{"compound": "YMgRh", "space_group": "Pnma", "method": "DFT-r2SCAN", "electric field gradient Vzz at Rh [×10²¹ V/m²]": -5.57, "EFG asymmetry parameter η at the Rh site": 0.34}
{"compound": "Pd5Au6Zn", "space_group": "Immm", "method": "DFT-r2SCAN", "electric field gradient Vzz at Zn [×10²¹ V/m²]": 1.80, "EFG asymmetry parameter η at the Zn site": 0.29, "magnitude of the Zn quadrupole coupling constant [MHz]": 5.31, "highest Zn NQR frequency [MHz]": 1.57}
{"compound": "La2Pd5Ga3", "space_group": "Ibam", "method": "DFT-r2SCAN", "electric field gradient Vzz at La [×10²¹ V/m²]": 2.40, "EFG asymmetry parameter η at the La site": 0.44, "magnitude of the La quadrupole coupling constant [MHz]": 12.0, "highest La NQR frequency [MHz]": 2.52}
{"compound": "TaMnZn", "space_group": "R-3m", "method": "DFT-r2SCAN", "electric field gradient Vzz at Mn [×10²¹ V/m²]": -1.61, "EFG asymmetry parameter η at the Mn site": 0.24, "magnitude of the Mn quadrupole coupling constant [MHz]": 12.8, "highest Mn NQR frequency [MHz]": 3.80}
{"compound": "ScHf7", "space_group": "Immm", "method": "DFT-r2SCAN", "electric field gradient Vzz at Sc [×10²¹ V/m²]": 0.46, "EFG asymmetry parameter η at the Sc site": 0.78, "magnitude of the Sc quadrupole coupling constant [MHz]": 2.46, "highest Sc NQR frequency [MHz]": 0.493}
{"compound": "TbBiBr6", "space_group": "C2", "method": "r²SCAN+rVV10", "electric field gradient Vzz at Bi [×10²¹ V/m²]": -0.24, "EFG asymmetry parameter η at the Bi site": 0.60, "magnitude of the Bi quadrupole coupling constant [MHz]": 2.48, "highest Bi NQR frequency [MHz]": 0.401}
{"compound": "KIn2AlCl6", "space_group": "P-3m1", "method": "r²SCAN+rVV10", "electric field gradient Vzz at Cl [×10²¹ V/m²]": 7.84, "EFG asymmetry parameter η at the Cl site": 0.46, "magnitude of the Cl quadrupole coupling constant [MHz]": 15.5, "highest Cl NQR frequency [MHz]": 8.01}
{"compound": "Cs2RhO3", "space_group": "Cmcm", "method": "r²SCAN+rVV10", "electric field gradient Vzz at Rh [×10²¹ V/m²]": -27.1, "EFG asymmetry parameter η at the Rh site": 0.45}
{"compound": "V6WCr5", "space_group": "Cmmm", "method": "DFT-r2SCAN", "electric field gradient Vzz at W [×10²¹ V/m²]": 3.45, "EFG asymmetry parameter η at the W site": 0.06}
{"compound": "Li2CuAt3", "space_group": "Cc", "method": "r²SCAN+rVV10", "electric field gradient Vzz at Cu [×10²¹ V/m²]": -0.22, "EFG asymmetry parameter η at the Cu site": 0.25, "magnitude of the Cu quadrupole coupling constant [MHz]": 1.18, "highest Cu NQR frequency [MHz]": 0.596}
{"compound": "MnAl2I6Cl2", "space_group": "C2/m", "method": "r²SCAN+U+rVV10", "electric field gradient Vzz at Mn [×10²¹ V/m²]": 2.43, "EFG asymmetry parameter η at the Mn site": 0.09, "magnitude of the Mn quadrupole coupling constant [MHz]": 19.4, "highest Mn NQR frequency [MHz]": 5.81, "electric field gradient Vzz at Al [×10²¹ V/m²]": -1.01, "EFG asymmetry parameter η at the Al site": 0.65}
{"compound": "Sc6PdAg5", "space_group": "Cmmm", "method": "DFT-r2SCAN", "electric field gradient Vzz at Pd [×10²¹ V/m²]": 0.63, "EFG asymmetry parameter η at the Pd site": 0.66, "magnitude of the Pd quadrupole coupling constant [MHz]": 10.0, "highest Pd NQR frequency [MHz]": 2.81}